DFT results

Task: estimate the r²SCAN result for GaIn2Ti5 (space group I4/mmm).
Answer: Ti 3d partial density of states at the Fermi level per eV per Ti atom 0.99, In 5s partial density of states at the Fermi level per eV per In atom 0.032, In 5p partial density of states at the Fermi level per eV per In atom 0.26, Ga 4s partial density of states at the Fermi level per eV per Ga atom 0.004 and Ga 4p partial density of states at the Fermi level per eV per Ga atom 0.16

Q: What does r²SCAN give for Fe4Ge6La (space group I-42m)?
A: The La 5d partial density of states at the Fermi level per eV per La atom is 0.056, the La 4f partial density of states at the Fermi level per eV per La atom is 0.018, the Fe 3d partial density of states at the Fermi level per eV per Fe atom is 0.22, the Ge 4s partial density of states at the Fermi level per eV per Ge atom is 0.005 and the Ge 4p partial density of states at the Fermi level per eV per Ge atom is 0.039.